HfZrSi2O8 (I-4m2) / DFT-r2SCAN / Zr quadrupolar coupling constant CQ (absolute value) 23.8 MHz / highest-frequency Zr NQR line 7.15 MHz
copper germanium sulphide (Imm2), mobile electrons / HSE06 + SOC / thermoelectric power (TEP) at 600 K with doping of 1e+18 per cubic centimetre -542 uV/K / thermoelectric power (TEP) at 600 K with doping of 1e+19 per cubic centimetre -364 uV/K / thermoelectric power (TEP) at 600 K with doping of 1e+20 per cubic centimetre -185 uV/K / thermoelectric power (TEP) at 600 K with doping of 1e+21 per cubic centimetre -60 uV/K
B19 MoRh, -1.2% [100] uniaxial strain / DFT-r2SCAN / length of lattice vector a 4.355 angstrom / lattice parameter b 2.745 angstrom / cell parameter along the c axis 4.836 angstrom / mass per unit volume 11.43 g/cm^3 / average nearest-neighbor distance 2.681 angstrom / smallest first-neighbour distance of molybdenum 2.681 angstrom
Y5GaSe4 (I4/m) / DFT-r2SCAN / resistivity ρa at T = 300 K 30 micro-ohm cm / ρc(300 K) 24 micro-ohm cm
SiSeS (P21/c) / r2SCAN+rVV10 / mass per unit volume 3.12 g/cm^3 / energy relative to competing phases 2 meV atom⁻¹ / atomisation energy per atom 4.16 eV/atom [observed: SiSeS (phase not stated): density 2.67 g/cm³ (orthorhombic, shock-synthesised, X-ray density)]
AgO8P2Ru (C2/m), at T = 300 K / DFT-r2SCAN / median mean free path Λ of thermal energy carriers 5.8 nm / median group velocity vg of the heat carriers 2.6 km s⁻¹ / median heat-carrier lifetime 2.1 ps
CuRh2Zn3 (Cmmm), (010) surface plane / DFT-r2SCAN / WF 4.8 eV
RhPt9Ni2 (P4/mmm) / DFT-r2SCAN / length of lattice vector a 3.872 angstrom / cell parameter along the c axis 11.62 angstrom